Q: What does DFT-r2SCAN give for Sc2Se3 (space group Fddd)?
A: The temperature derivative of thermal pressure in the a direction at 300 K is 1.7 MPa/K, the b-axis thermal pressure coefficient at 300 K is 1.9 MPa/K and the ∂Pc/∂T at constant strain at 300 K is 1.9 MPa/K.

Task: estimate the DFT-r2SCAN result for Sr3SiO5 (space group P4/ncc).
Answer: temperature derivative of thermal pressure in the a direction at 300 K 1.7 MPa/K, b-axis thermal pressure coefficient at 300 K 1.7 MPa/K and ∂Pc/∂T at constant strain at 300 K 1.9 MPa/K